First-principles data

thallium molybdenum selenide Tl2MoSe4 (Pnma) by DFT (r2SCAN) => net moment 0.00 μB/formula unit
Ti2Nb3N5 (P-6m2) by DFT-LDA => net moment 0.00 μB/formula unit
AgSbTeO6 (Imma) by r2SCANh => net moment 0.00 μB/formula unit
nickel telluride Ni3Te (Cmcm) by DFT (r2SCAN) => net moment 0.00 μB/formula unit
Co2Hg3Tl (Fd-3m) by DFT (PBE) (remark: another spin order may be lower) => net moment 2.68 μB/formula unit
BaHfN2 (P63/mmc) by r2SCAN+rVV10 => net moment 0.00 μB/formula unit
niobium oxide Nb4O5 (Cmmm) by DFT (r2SCAN) => net moment 0.00 μB/formula unit
sodium calcium manganese fluoride Na2CaMnF6 (R3) by r2SCAN+U => net moment 5.0 μB/formula unit